{"compound": "monoclinic Sr2V3O9", "space_group": "Cc", "method": "r²SCAN+U", "total magnetic moment per formula unit [μB]": 0.00}
{"compound": "orthorhombic LiBe2AlS4", "space_group": "Pna21", "method": "r²SCAN", "total magnetic moment per formula unit [μB]": 0.00}
{"compound": "rhombohedral YCu3Te3", "space_group": "R-3", "method": "r²SCAN+rVV10", "total magnetic moment per formula unit [μB]": 0.00}
{"compound": "monoclinic Co3AgCu4", "space_group": "P2/m", "method": "WC", "remark": "another spin order may be lower", "total magnetic moment per formula unit [μB]": 4.72}